Computed values

With r2SCAN, we obtain for beta-AuTi3 (Pm-3n) a cell volume V of 131.4 Å³, a number of formula units Z of 2 and a volume per atom of 16.43 Å³.
With AM05+U, we obtain for SrNiO3 (Pm-3m) (remark: doubtful) a unit-cell volume (5 atoms) of 54.77 Å³ and a volume per atom of 10.95 Å³.
With vdW-DF3-opt2, we obtain for triclinic Si31P2Se32S31 (P1) a unit cell volume of 2346 Å³ and a number of atoms in the cell of 96.
With rigid-ion Morse (force field), we obtain for orthorhombic ZnBa2O3 (Immm) (remark: doubtful: it relaxed to a cell whose proportions differ from the given one's by over 8%) a volume of the conventional unit cell (Z = 2) of 209.4 Å³.
With RPBE, we obtain for tetragonal Ta2MgO6 (P4_2/mnm) a unit cell volume (Z = 2) of 215.6 Å³.
With PBE+D3(BJ), we obtain for trigonal ReSnS3Se (P3m1) a unit cell volume of 121.8 Å³ and a number of atoms in the cell of 6.
Calculations on EuMg2Au (Cmcm) with HSE06 yield a unit cell volume (16 atoms) of 411.1 Å³.
With r2SCAN+rVV10, we obtain for trigonal HfGaCsCl6 (P-31c) a volume of the unit cell of 634.5 Å³, a number of formula units Z of 2 and a volume per atom of 35.25 Å³.
Calculations on PdNiAuIn2 (P3m1) with r2SCAN+rVV10 yield a unit cell volume of 88.64 Å³ and a number of formula units Z of 1.
Calculations on orthorhombic InZnCsTe3 (Amm2) with r2SCAN yield a volume of the conventional unit cell (Z = 8) of 1836 Å³ and a volume per atom of 38.25 Å³.
With r2SCAN+rVV10, we obtain for tetragonal Hf4NiTe3 (P4/nmm) a unit-cell volume (16 atoms) of 372.3 Å³.
With r2SCAN, we obtain for monoclinic Np3GaK2O12 (C2/m) a conventional cell volume (36 atoms) of 616.0 Å³.
Calculations on SrV4O10 (P-1) with r2SCAN+U yield a unit-cell volume of 385.5 Å³ and a number of formula units Z of 2.
Calculations on tetragonal Pd3Cr (I4/mmm) with r2SCAN yield a volume of the conventional unit cell of 237.6 Å³ and a number of formula units Z of 4.
With r2SCAN+rVV10, we obtain for triclinic CdRbGeAs2 (P-1) a volume of the conventional unit cell of 545.2 Å³, a number of atoms in the cell of 20 and a volume per atom of 27.26 Å³.
With r2SCAN, we obtain for rhombohedral KRbF2 (R-3m) a unit cell volume (hexagonal axes) of 246.4 Å³ and a number of formula units Z of 3.
Calculations on LiBaOH (P4/nmm) with PBEsol yield a unit cell volume (8 atoms) of 113.1 Å³.
With LAK, we obtain for cubic ZrN a volume of the conventional unit cell (Z = 4) of 98.94 Å³.
Calculations on Mg2LuAu2Ga2 (R-3m) with PBEsol yield a volume of the conventional unit cell (hexagonal axes) of 398.9 Å³ and a number of atoms in the cell of 21.
Calculations on A15 Nb3Ge with OFR2 yield a cell volume V of 134.7 Å³ and a number of atoms in the cell of 8.
With PET-OMAD-S (machine-learned potential), we obtain for AuCuSn2 (P312) a unit-cell volume (Z = 3) of 245.3 Å³ and a volume per atom of 20.44 Å³.
With PBEsol, we obtain for orthorhombic ordered PbZr0.5Ti0.5O3 (Imm2) a unit cell volume (20 atoms) of 266.4 Å³.
With PET-OMAD-S (machine-learned potential), we obtain for tetragonal PbHgCu2Te4 (I-42m) a unit cell volume (16 atoms) of 486.8 Å³ and a volume per atom of 30.42 Å³.
With r2SCAN, we obtain for MgS (P42/mnm) a volume of the unit cell of 189.2 Å³ and a number of formula units Z of 4.
Calculations on Na2VO3 (Fddd) with r2SCAN+U yield a volume of the conventional unit cell of 1021 Å³ and a number of atoms in the cell of 96.
With GFN1-xTB (tight binding), we obtain for Al4PSbAs2 (Pm) a unit-cell volume of 178.3 Å³ and a number of formula units Z of 1.
Calculations on Cu2NiO3 (P42/mmc) with PET-MAD-S 1.6 (machine-learned potential) yield a conventional cell volume of 123.8 Å³ and a number of formula units Z of 2.
Calculations on triclinic VFeCaO5 (P-1) with r2SCAN+U yield a unit-cell volume of 196.0 Å³, a number of atoms in the cell of 16 and a volume per atom of 12.25 Å³.
Calculations on rhombohedral PdAg2Cl6 (R-3) with LDA yield a unit-cell volume (hexagonal axes) of 551.3 Å³ and a number of atoms in the cell of 27.
Calculations on cubic SnCoFeV (F-43m) with AM05 yield a unit cell volume (16 atoms) of 206.9 Å³.
With r2SCAN, we obtain for hexagonal Zr2Si (P6_3/mmc) a cell volume V (6 atoms) of 113.7 Å³.
With PBEsol, we obtain for hexagonal MoTa2N3 (P-62m) a conventional cell volume (Z = 1) of 66.12 Å³.